Simulation summary

Calculations on monoclinic Ba₆Sb₂AsS (P2₁/c) with r²SCAN+rVV10 yield an atomic volume of 41.8 Å3/atom.

With r²SCAN+rVV10 with HSE06 band edges, we obtain for I-42d AgInS2(101) on P63/m Ca5P3O12F(11-20) a valence band offset of AgInS₂ with respect to Ca₅P₃O₁₂F of 2.68 eV and a conduction band offset of AgInS₂ with respect to Ca₅P₃O₁₂F of -3.41 eV.

Calculations on holes in chalcopyrite CdGeP2 (I-42d) with r²SCAN + SOC yield a maximum power factor divided by relaxation time at 300 K of 12 ×10¹⁰ W/(m K² s), a maximum power factor divided by relaxation time at 600 K of 38 ×10¹⁰ W/(m K² s) and a maximum power factor divided by relaxation time at 900 K of 64 ×10¹⁰ W/(m K² s).

Calculations on trigonal La₆Cu₂SiGeSe₁₄ (P3) (-2.4% uniaxial strain along [1-100]) with r²SCAN0 yield a calculated direct band gap of 3.413 eV.

With PET-OMat-S (machine-learned potential), we obtain for Hf3Ru4Ge4 (Immm) a Hill-averaged shear modulus G_H of 58.72 GPa, a VRH Young's modulus of 158.8 GPa, a Poisson's ratio ν_H in the Hill approximation of 0.352, a polycrystalline longitudinal sound velocity of 4.787 km/s, a transverse acoustic velocity v_T in polycrystalline form of 2.288 km/s and a θ_D from elastic constants of 300.6 K.

With r²SCAN, we obtain for Hf2GeO2 (Cmcm) a heat of formation of -2.48 eV per atom.

With r²SCAN+U, we obtain for monoclinic KCu₄MgV₃O₁₃ (P2₁/m) a principal component of the electric field gradient at the potassium site of -0.79 ×10²¹ V/m², an electric field gradient asymmetry η at the potassium nucleus of 0.52, a magnitude of the K quadrupole coupling constant of 1.16 MHz, a highest-frequency K NQR line of 0.605 MHz, a principal component of the electric field gradient at the magnesium site of 1.29 ×10²¹ V/m² and an electric field gradient asymmetry η at the magnesium nucleus of 0.83.

Calculations on an antimony dopant on a tellurium site (Sb_{Te}) in orthorhombic cesium telluride (Cs₂Te₂) (Pbam) with r²SCAN+rVV10 with HSE06 band edges yield a trap level E_t − E_v (+/0) of 0.05 eV, a trap depth E_c − E_t (+/0) of 1.78 eV, a trap level E_t − E_v (0/−) of 0.90 eV and a trap depth E_c − E_t (0/−) of 0.93 eV.

Calculations on monoclinic BaGa₂O₄ (barium gallate) (P2₁) with HSE06 yield a calculated band gap of 4.95 eV.

Calculations on cubic palladium selenide (Pd₃Se₄) (Fd3̄m) with r²SCAN+DMFT at 600 K with a fixed double counting yield a magnetic-ion share of the DMFT DOS at the gap edge where that share is smaller (0 if gapless or if a wide band sets the gap) of 0.00 %.

With r²SCAN+rVV10, we obtain for tetragonal cesium uranium selenide (Cs₄USe₄) (I4̄2m) a site-projected magnetic moment of U of 1.83 Bohr magnetons and a site-projected magnetic moment of Se of -0.04 Bohr magnetons.

Calculations on a fluorine dopant on a sulfur site (F_{S}) in orthorhombic barium gold tin sulfide (BaAu₂SnS₄) (C222₁) (site 8c at 0.22 0.32 0.01, in the growth that favours it most) with r²SCAN+rVV10 with HSE06 band edges (remark: further charges may be stable) yield a formation energy at the VBM for charge state +1 of 1.93 eV, a formation energy at the VBM for charge state 0 of 2.52 eV and a formation energy at the VBM for charge state -1 of 2.97 eV.

Calculations on orthorhombic calcium lead selenide (Ca₃PbSe₄) (Pmmm) with phonons at Γ and the response to a field (r²SCAN+rVV10) yield a static dielectric constant ε_s (AMSET input) of 18.5 and a polar phonon effective energy ħω_eff of 24 meV.

Calculations on VMoSe2Te2 (P3m1) with r²SCAN+rVV10 yield an atomic volume of 23.2 Å3/atom.

Calculations on KBa2CrNbReO9 (P63/mmc) with r²SCAN yield a calculated band gap of 0.00 eV.

With DD-RSH-CAM, we obtain for an oxygen-on-fluorine antisite defect (O_{F}) in monoclinic BaWTeO₅F₂ (P2₁/c) (site 4e at 0.42 0.03 0.6) a trap level E_t − E_v (+/0) of 2.14 eV, a trap depth E_c − E_t (+/0) of 3.76 eV, a trap level E_t − E_v (0/−) of 2.33 eV and a trap depth E_c − E_t (0/−) of 3.57 eV.

With r²SCAN, we obtain for monoclinic intermetallic MgRh₆Zn (C2/m) a magnitude of the Zn quadrupole coupling constant of 1.59 MHz and a highest-frequency Zn NQR line of 0.470 MHz.

With HSE06, we obtain for monoclinic calcium phosphide (Ca₅P₈) (C2/m) (+2% biaxial strain in the (001) plane) an electron effective mass m* of 0.49 mₑ.

Calculations on trigonal rubidium silver niobium bromide (RbAgNbBr₆) (P3̄1c) with r²SCAN+rVV10 yield a number of electrons in occupied 4p states per Rb atom of 6.0, a band center ε_4p − E_VBM of occupied Rb states of -10.90 eV, a number of electrons in occupied 4d states per Ag atom of 9.9, a band center ε_4d − E_VBM of occupied Ag states of -2.79 eV, a number of electrons in occupied 4d states per Nb atom of 3.6 and a number of electrons in occupied 4p states per Br atom of 5.4.

With r²SCAN, we obtain for La2ReOs2B5 (C2) a DOS(E_F) (with SOC) of 0.19 per eV per atom.

With r²SCAN, we obtain for hexagonal intermetallic Sr₂PtGa₃ (P6̄m2) a plasma frequency of 4.70 eV, a r.m.s. Fermi speed of 6.04 ×10⁵ m/s, a ρ_0λ product of 14.7 ×10⁻¹⁶ Ω m², a smallest intraband plasma frequency of 2.44 eV, a ħω_p (max) of 5.49 eV and a product of resistivity and electron mean free path along the most favourable axis of 11.3 ×10⁻¹⁶ Ω m².

With MS-B86bl, we obtain for rhombohedral lanthanum vanadium nickel oxide (La₂VNiO₆) (R3̄) (+1% biaxial strain in the (0001) plane) (remark: not the ground state) a total magnetic moment per atom of 0.30 μB/atom.

Calculations on tetragonal SO₂ (sulfur dioxide) (I4₁/amd) with LDA yield a calculated band gap of 0.00 eV.

Calculations on trigonal sodium lithium tantalum sulfide (NaLiTa₂S₄) (P3̄m1) (-1.5% biaxial strain in the (0001) plane) with LDA+SOC yield a lowest optical phonon frequency at Γ (imaginary shown as negative) of 47.81 cm^-1.